Calculated properties

Ag6Mo2O7IF3 (space group P3m1) | HSE06 | calculated E_gap 3.01 eV
CaHgO2 (space group R-3m) | GLLB-SC | calculated E_gap 4.37 eV
AgCuCl2 (space group R-3m) | LAK (remark: doubtful: it includes the strain energy of another functional's geometry) | ΔHf -0.66 eV per atom
KInO2 (space group I-42d), compare: structure | PBEsol | volume V from the PBE functional revised for solids (PBEsol) 17.79 Å3/atom | formation energy calculated with the PBEsol functional -1.547 eV per atom
CuAu-ordered InGaP2 (space group P-4m2) | PBE | volume per atom 23.7 Å3/atom
WTaN2 (space group P3m1) | r²SCAN | volume per atom 12.4 Å3/atom
YNiGa4 (space group Cmcm) | r²SCAN | total magnetic moment per atom 0.00 Bohr magnetons per atom
MgZn3S4 (space group P-43m) | optB88-vdW | volume per atom 21.2 Å3/atom